{"formula": "Co1 Mo2 Nb3", "sg": "P4/mmm", "xc": "PBEsol+SOC", "electronic density of states near the Fermi level (within about 0.2 eV) [states/eV per atom]": 0.962}
{"formula": "K3 S3 Sb1 Se1", "sg": "R3c", "xc": "r2SCAN+rVV10", "root-mean-square displacement of K along one axis at 0 K [Å]": 0.071, "root-mean-square displacement of Sb along one axis at 0 K [Å]": 0.041, "root-mean-square displacement of Se along one axis at 0 K [Å]": 0.053, "root-mean-square displacement of S along one axis at 0 K [Å]": 0.061}
{"formula": "Mn2 Te4 Zn1", "sg": "Fd-3m", "xc": "r2SCAN+rVV10", "Fermi-level density of states [per eV per atom]": 0.37}
{"formula": "SrTl2", "sg": "P63/mmc", "xc": "r²SCAN", "real part ε1 of the complex permittivity for 633 nm light": -10, "imaginary dielectric function ε2(633 nm)": 34}
{"formula": "Al24 Cr1 Ti7", "sg": "P4/mmm", "xc": "r²SCAN", "modulus of rigidity (G) [GPa]": 96, "Young modulus [GPa]": 223}
{"formula": "Ca3As2", "sg": "P-3m1", "xc": "r2SCAN and r2SCAN+rVV10", "εs": 14.6}
{"formula": "hafnium silicate", "sg": "I4_1/amd", "case": "fluorine dopant on an oxygen site next to a lanthanum dopant on a hafnium site", "xc": "PBE0", "remark": "the host may rearrange around F_O–La_Hf(-2); the host may rearrange around F_O(-1)", "association energy for (F_O–La_Hf)′′ formed from F_O′ + La_Hf′ (> 0 is attractive) [eV]": -0.03}
{"formula": "Ir1 Se5 Y2", "sg": "C2/m", "xc": "r2SCAN+rVV10", "net spin moment [μB per atom]": 0.00}
{"formula": "Ag1 H6 Ir1 Pb1", "sg": "P3m1", "xc": "HSE06+BSE", "589 nm refractive index with excitonic contributions included": 2.943}
{"formula": "BABF", "sg": "P-62c", "case": "europium dopant on a barium site", "xc": "HSE", "transition level ε(+/0) measured from the VBM [eV]": 2.62, "transition level ε(+/0) measured down from the CBM [eV]": 5.69, "transition level ε(0/2-) measured from the VBM [eV]": 8.03, "transition level ε(0/2-) measured down from the CBM [eV]": 0.27}
{"formula": "Al1 Ga1 N1 P1", "sg": "Cm", "case": "neutral gallium monovacancy (next to 2 N), simulation box of 36 atoms", "xc": "HSE", "theoretical width of the largest electronic gap close to EF [eV]": 0.309, "theoretical HOMO-LUMO energy gap ΔEHL [eV]": 0.000}
{"formula": "ordered Mg2Ge0.5Si0.5", "sg": "R-3m", "case": "at T = 300 K", "xc": "r²SCAN", "heat-carrier mean free path (median) [nm]": 24, "κ-weighted median phonon speed [km s⁻¹]": 3.3, "median phonon lifetime (heat-carrying modes) [ps]": 7.0}
{"formula": "Fe1 Hf1 Sc2", "sg": "Cmcm", "xc": "r²SCAN", "Sc 3d PDOS at EF (states/eV/Sc atom)": 0.59, "Hf 5d PDOS at EF (states/eV/Hf atom)": 1.06, "Fe 3d PDOS at EF (states/eV/Fe atom)": 0.41}
{"formula": "β-lead(II) oxide", "sg": "Pbcm", "case": "bismuth dopant on a lead site, in the growth limit that most favours this defect", "xc": "r2SCAN+rVV10 with HSE06 band edges", "remark": "further charges may be stable", "formation energy in the +1 charge state with the Fermi level at the valence band maximum [eV]": -1.91, "formation energy in the -1 charge state with the Fermi level at the valence band maximum [eV]": 4.08, "formation energy in the -2 charge state with the Fermi level at the valence band maximum [eV]": 7.12, "formation energy in the -3 charge state with the Fermi level at the valence band maximum [eV]": 10.01}
{"formula": "SrReH9", "sg": "P63/mmc", "xc": "r²SCAN", "energy separation between the two highest valence bands [eV]": 0.00}
{"formula": "Y2NiSb", "sg": "Amm2", "xc": "r²SCAN", "real part ε1 of the complex permittivity for 633 nm light": 3.8, "imaginary dielectric function ε2(633 nm)": 17}
{"formula": "barium monoferrite", "sg": "Cmc2_1", "xc": "r2SCAN+U", "B/G ratio": 2.27, "longitudinal sound velocity [km s⁻¹]": 4.94, "S-wave velocity VS [km s⁻¹]": 2.60, "average acoustic velocity [km s⁻¹]": 2.91, "Debye temperature [K]": 347, "minimum lattice thermal conductivity [W/(m·K)]": 0.91}
{"formula": "bismuth(III) sulfide", "sg": "P2_1/c", "observed": "Bi2S3 (phase not stated): band gap 1.3 eV (direct, approximate)", "xc": "HSE06+D3(BJ)", "theoretical energy band gap [eV]": 1.17}
{"formula": "Pt1 Re3 Ti5", "sg": "P3m1", "xc": "DFT-LDA", "volumetric mass density [g/cm³]": 12.63, "energy relative to competing phases [meV atom⁻¹]": 9, "DOS at EF [per eV per atom]": 0.51}
{"formula": "Ge1 In1 Sr2", "sg": "Amm2", "xc": "r²SCAN", "avg. Bader vol. (Sr) [Å³]": 22.7, "avg. Bader vol. (In) [Å³]": 42.5, "avg. Bader vol. (Ge) [Å³]": 42.0}
{"formula": "Ir(001)/SnO2(100) (rutile type) interface", "xc": "r2SCAN+rVV10", "remark": "this method failed a lab check: a work of adhesion's change between two substrates", "work of separation W_sep [J m⁻²]": 2.29, "Wad (capped at 2γ_metal) [J m⁻²]": 2.29, "Young's contact angle [degrees]": 111}
{"formula": "Cs4 P2 Zn1", "sg": "R-3m", "case": "ε_biax = +0.8% in the (0001) plane", "xc": "GGA-PBEsol", "remark": "doubtful", "εs": 9.7}
{"formula": "wurtzite aluminum nitride", "sg": "P6_3mc", "case": "germanium dopant on an aluminum site next to a nitrogen monovacancy", "xc": "HSE", "remark": "a lower state of Ge_Al–v_N(-3) may be missing", "total spin moment for q = -3 [μB]": 1}
{"formula": "β′-MoO3", "sg": "P21/c", "xc": "r2SCAN+U", "modulus of rigidity (G) [GPa]": 42, "Young modulus [GPa]": 89}